* film of ZrSiS(001) (P4/nmm) on AlP(100) (F-43m): r²SCAN+rVV10 (remark: this method failed a lab check: work of separation) ideal work of separation (W_sep) 0.43 J/m²
* film of Bi2OS2(001) (P4/nmm) on CuInTe2(001) (I-42d): r²SCAN+rVV10 ideal work of separation (W_sep) 0.18 J/m², shortest distance across the interface 3.34 angstrom, dipole potential step across the interface -0.13 eV
* film of Bi12GeO20(100) (I23) on HfO2(100) (Pca2_1), lattice match 2: r²SCAN+rVV10 ideal work of separation (W_sep) 1.44 J/m², shortest distance across the interface 2.05 angstrom
* I4/mmm TiH2(101) on P63/m Ba4Ta2O9(0001): r²SCAN+rVV10 (remark: this method failed a lab check: work of separation) ideal work of separation (W_sep) 0.23 J/m²
* film of Ar(100) (Fm-3m) on CaSb2O6(10-12) (P-31m): r²SCAN+rVV10 ideal work of separation (W_sep) 0.14 J/m², shortest distance across the interface 3.12 angstrom, dipole potential step across the interface -0.26 eV
* film of NaBr(110) (Fm-3m) on HfSiO4(100) (I4_1/amd): r²SCAN+rVV10 ideal work of separation (W_sep) 0.911 J/m², shortest distance across the interface 2.16 angstrom, dipole potential step across the interface -1.07 eV
* film of ScAl3(111) (Pm-3m) on MgCu2(111) (Fd-3m): r²SCAN+rVV10 ideal work of separation (W_sep) 3.24 J/m², shortest distance across the interface 2.49 angstrom, Φ(ScAl3) − Φ(MgCu2) -0.111 eV
* film of Cu(111) (Fm-3m) on HfSe3(001) (P2_1/m): r²SCAN+rVV10 (remark: this method failed a lab check: work of separation) ideal work of separation (W_sep) 1.15 J/m²
* film of Ni2Ge(001) (Pnma) on InAs(110) (F-43m): r²SCAN+rVV10 (remark: this method failed a lab check: work of separation) ideal work of separation (W_sep) 2.15 J/m²
* P6/mmm YGa2(10-11) on P63/mmc V2AlC(0001): r²SCAN+rVV10 ideal work of separation (W_sep) 3.45 J/m², shortest distance across the interface 2.44 angstrom, Φ(YGa2) − Φ(V2AlC) -0.74 eV
* film of Ti2AlC(0001) (P6_3/mmc) on AlNbO4(001) (C2/m): r²SCAN+rVV10 (remark: this method failed a lab check: work of separation) ideal work of separation (W_sep) 2.28 J/m²
* F-43m ScNiSb(110) on Pnma GeSe(001): r²SCAN+rVV10 ideal work of separation (W_sep) 1.27 J/m², shortest distance across the interface 2.37 angstrom, dipole potential step across the interface -0.73 eV
* film of ZrS2(0001) (P-3m1) on Ag2BaS2(0001) (P-3m1): r²SCAN+rVV10 ideal work of separation (W_sep) 0.470 J/m², shortest distance across the interface 2.76 angstrom, dipole potential step across the interface 0.181 eV
* P63mc InN(10-10) on P42/mnm MgF2(101): r²SCAN+rVV10 ideal work of separation (W_sep) 0.676 J/m², shortest distance across the interface 2.16 angstrom, dipole potential step across the interface -0.345 eV
* film of Sn(100) (I4_1/amd) on C(0001) (P6_3/mmc): r²SCAN+rVV10 ideal work of separation (W_sep) 0.375 J/m², shortest distance across the interface 3.66 angstrom, Φ(Sn) − Φ(C) -0.167 eV
* V(110)/TeO2(101) interface: r²SCAN+rVV10 (remark: the interface didn't stay intact; this method failed its lab check) separation work 4.62 J/m², W_adh (upper limit 2 × metal surface energy) 4.62 J/m², angle of contact 55 deg
* Fm-3m YH2(111) on Fm-3m TiC(100): r²SCAN+rVV10 ideal work of separation (W_sep) 2.04 J/m², shortest distance across the interface 1.97 angstrom, Φ(YH2) − Φ(TiC) -1.64 eV
* film of WSe2(0001) (P6_3/mmc) on Sb2Te3(0001) (R-3m): r²SCAN+rVV10 ideal work of separation (W_sep) 0.28 J/m², shortest distance across the interface 3.65 angstrom, dipole potential step across the interface -0.01 eV
* film of TmTl(111) (Pm-3m) on Cu2CdGeTe4(001) (I-42m): r²SCAN+rVV10 (remark: this method failed a lab check: work of separation) ideal work of separation (W_sep) 2.14 J/m²
* film of Sr3SiO(010) (Pnma) on HfZrO4(001) (P-1) [baddeleyite (001)], lattice match 2: r²SCAN+rVV10 ideal work of separation (W_sep) 1.51 J/m², shortest distance across the interface 1.97 angstrom, dipole potential step across the interface -1.40 eV
* P4/mmm MnPt(001) on Amm2 BaTiO3(100): r²SCAN+rVV10 (remark: this method failed a lab check: work of separation) ideal work of separation (W_sep) 2.47 J/m²
* film of ScAl3N4(010) (Cm) [wurtzite (11-20)] on Y3GaO6(110) (Cmc2_1): r²SCAN+rVV10 ideal work of separation (W_sep) 1.84 J/m², shortest distance across the interface 1.79 angstrom, dipole potential step across the interface 0.448 eV
* film of TiO2(100) (P4_2/mnm) on AlTaO4(010) (Pbcn), lattice match 4: r²SCAN+rVV10 ideal work of separation (W_sep) 0.981 J/m², shortest distance across the interface 1.81 angstrom, dipole potential step across the interface 0.856 eV
* Fm-3m MgSe(100) on Pm-3m SrTiO3(100), fit 2: r²SCAN+rVV10 ideal work of separation (W_sep) 0.680 J/m², shortest distance across the interface 2.11 angstrom, dipole potential step across the interface 0.657 eV
* Cmce Ga(100) on P63/mmc Ti(0001): r²SCAN+rVV10 ideal work of separation (W_sep) 3.38 J/m², shortest distance across the interface 2.59 angstrom, Φ(Ga) − Φ(Ti) -0.227 eV
* film of LiZnP(110) (F-43m) on Si(110) (Fd-3m): r²SCAN+rVV10 ideal work of separation (W_sep) 2.27 J/m², shortest distance across the interface 2.31 angstrom, dipole potential step across the interface -1.24 eV
* film of BaTiSi3O9(0001) (P-6c2) on MoS2(0001) (R3m): r²SCAN+rVV10 ideal work of separation (W_sep) 0.33 J/m², shortest distance across the interface 3.05 angstrom, dipole potential step across the interface 0.17 eV
* film of Ti(0001) (P6_3/mmc) on Ga4GeO8(20-1) (C2/m): r²SCAN+rVV10 (remark: this method failed a lab check: work of separation) ideal work of separation (W_sep) 3.96 J/m²
* film of Au(111) (Fm-3m) on Bi2Se3O10(110) (C2/c): r²SCAN+rVV10 (remark: this method failed a lab check: work of separation) ideal work of separation (W_sep) 0.38 J/m²
* Cmcm ScGe2(021) on I-42d AgGaS2(101): r²SCAN+rVV10 (remark: this method failed a lab check: work of separation) ideal work of separation (W_sep) 1.21 J/m²
* film of PbSe(100) (Fm-3m) on PbS(100) (Fm-3m): r²SCAN+rVV10 ideal work of separation (W_sep) 0.762 J/m², shortest distance across the interface 3.01 angstrom, dipole potential step across the interface -0.0772 eV
* film of Nb2Se(100) (C2/m) on NaCl(110) (Fm-3m), lattice match 2: r²SCAN+rVV10 (remark: this method failed a lab check: work of separation) ideal work of separation (W_sep) 0.535 J/m²